Simulation summary

formula, symmetry, method, result
RuScRb2O6, "Fm-3m, #225", MACE-MPA-0 (machine-learned potential), unit cell volume (40 atoms) 543.8 Å³; volume per atom 13.59 Å³
CaScIn6, P4/mmm, r2SCAN meta-GGA, unit cell volume (Z = 1) 192.5 Å³